According to DFT (r2SCAN), Ca3 Ge2 (space group P4/mbm, #127) has an electrons outside the atoms per formula unit of 0.17.

At the DFT-PBEsol level, Ca3 O6 Te1 (space group R-3, #148) shows a density of 4.09 g/cm³ and an energy above competing phases of -74 meV/atom.

At the DFT (r2SCAN) level, K4 O7 V2 (space group C2/m, #12) shows a density of 2.72 g/cm³, an energy above competing phases of -9 meV/atom and a cohesive energy of 4.98 eV/atom.

According to r2SCAN+rVV10, Bi2 Sb1 Sc4 Se1 (space group P2/m, #10) has a volume of 24.7 Å³ per atom.

At the hybrid DFT (HSE06) level, Sn at the Hf position in Al₂₅Hf₁₂.₅O₆₂.₅ glass (at.%) (site-averaged) (remark: this method missed its lab check; a learned potential made the glass) shows a vertical level above valence band (charge -2 to -1) of 2.01 eV and a vertical level below conduction band (charge -2 to -1) of 3.72 eV.

According to DFT (r2SCAN), Nb2WCr (space group P4/mmm) has a states at Fermi level with spin-orbit coupling of 0.80 per eV per atom and a cohesive energy with spin-orbit coupling of 5.85 eV/atom.

According to hybrid DFT (HSE06), Cs2KAuF6 (space group Fm-3m) (remark: doubtful: the cells may be in different spin or electronic states, so their differences needn't come from the stated change; without LO-TO splitting) has a highest zone-center phonon frequency of 464 cm⁻¹.

According to r2SCAN+rVV10, cubic PbS(100) deposited on tetragonal TeO₂(101) has a work of separation of 0.458 J/m², a shortest distance across of 2.52 Å and an interface dipole of 0.0466 eV.